r2SCAN+rVV10 shifted to the HSE06 gap gives Na2Au2UTe4 (C2/m) a nb(589 nm) of 3.24, a refractive index at 589 nm normal to the bc plane of 3.31 and a refractive index along the c axis at 589 nm of 3.59.
r2SCAN+rVV10 shifted to the HSE06 gap gives Fr5AgO2Se (P4/mmm, tetragonal) a real part of the refractive index at 589 nm with the electric field perpendicular to c of 2.03 and a refractive index along the c axis at 589 nm of 2.10.
r2SCAN shifted to the HSE06 gap predicts that the potassium lithium magnesium sulfide KLiMgS2 (I-4m2, tetragonal) has a real part of the refractive index at 589 nm with the electric field perpendicular to c of 1.97 and a refractive index along the c axis at 589 nm of 1.96.
r2SCAN+rVV10 shifted to the HSE06 gap predicts that ZnInSbF6 (P3, trigonal) has a real part of the refractive index at 589 nm with the electric field perpendicular to c of 1.87 and a refractive index along the c axis at 589 nm of 1.79.